At the HSE06 level, Ag<sub>2</sub>InS<sub>4</sub>Sc (Imma) shows a magnetic moment per formula unit of 0.00 μB.